formula; symmetry; expt.; functional; result
Rb3Y3NbS8; R-3m, #166; -; r²SCAN+rVV10 shifted to the HSE06 gap; "n∞ 2.27; high-frequency relative permittivity 5.13; index of refraction at 589 nm 2.31; static electronic birefringence 0.198; 589 nm birefringence 0.228; photon energy hν at the 1 per micron onset of direct absorption 1.44 eV"
CaLa2MoO6; P21/c, #14; -; r²SCAN+U shifted to the HSE06 gap; "n∞ 2.17; high-frequency relative permittivity 4.69; index of refraction at 589 nm 2.28; static electronic birefringence 0.036; 589 nm birefringence 0.090; photon energy hν at the 1 per micron onset of direct absorption 2.10 eV"
Cs2HgI2F2; I4/mmm, #139; -; r²SCAN shifted to the HSE06 gap + SOC; "n∞ 1.89; high-frequency relative permittivity 3.58; index of refraction at 589 nm 1.96; static electronic birefringence 0.272; 589 nm birefringence 0.335; Abbe coefficient 17"
U2H2I3Br; P3m1; -; r²SCAN+rVV10 shifted to the HSE06 gap; "n∞ 2.31; high-frequency relative permittivity 5.36; index of refraction at 589 nm 2.63; static electronic birefringence 0.161; 589 nm birefringence 0.620; photon energy hν at the 1 per micron onset of direct absorption 1.98 eV"
clathrate-I Si; -; Si (Fd-3m): refractive index = 3.45 (300 K), electronic permittivity = 11.7 (from n squared); r²SCAN shifted to the HSE06 gap; "n∞ 3.06; high-frequency relative permittivity 9.38; index of refraction at 589 nm 3.42; photon energy hν at the 1 per micron onset of direct absorption 2.59 eV; calculated energy difference ΔE (absorption onset minus band gap) 0.70 eV; photon energy hν at the 10 per micron onset of direct absorption 3.12 eV"
CsCrV2O7; P2/c; -; r²SCAN+U shifted to the HSE06 gap; "n∞ 2.13; high-frequency relative permittivity 4.52; index of refraction at 589 nm 2.21; static electronic birefringence 0.173; 589 nm birefringence 0.204; Abbe coefficient 18"
FrMoF6; Immm, #71; -; r²SCAN+U shifted to the HSE06 gap; "n∞ 1.39; high-frequency relative permittivity 1.94; index of refraction at 589 nm 1.41; static electronic birefringence 0.009; 589 nm birefringence 0.008; photon energy hν at the 1 per micron onset of direct absorption 5.68 eV"
Sr2NbMoO6; C2/m, #12; -; r²SCAN+U shifted to the HSE06 gap; "n∞ 2.40; high-frequency relative permittivity 5.75; index of refraction at 589 nm 2.82; static electronic birefringence 0.058; 589 nm birefringence 0.147; photon energy hν at the 1 per micron onset of direct absorption 2.41 eV"
Na2CaGe; Pmmn, #59; -; r²SCAN shifted to the HSE06 gap; "n∞ 4.12; high-frequency relative permittivity 17.0; index of refraction at 589 nm 3.15; static electronic birefringence 0.155; 589 nm birefringence 1.182; photon energy hν at the 1 per micron onset of direct absorption 0.49 eV"
PbZr3O7; P21/m; -; r²SCAN shifted to the HSE06 gap; "n∞ 2.09; high-frequency relative permittivity 4.35; index of refraction at 589 nm 2.14; static electronic birefringence 0.020; 589 nm birefringence 0.026; Abbe coefficient 29"
LiCeF4; I41/a, #88; -; r²SCAN+U shifted to the HSE06 gap; "n∞ 1.48; high-frequency relative permittivity 2.21; index of refraction at 589 nm 1.49; static electronic birefringence 0.022; 589 nm birefringence 0.024; Abbe coefficient 99"
NiSeO2; P1, #1; -; r²SCAN+U shifted to the HSE06 gap; "n∞ 2.26; high-frequency relative permittivity 5.11; index of refraction at 589 nm 2.48; static electronic birefringence 0.215; 589 nm birefringence 0.393; photon energy hν at the 1 per micron onset of direct absorption 2.41 eV"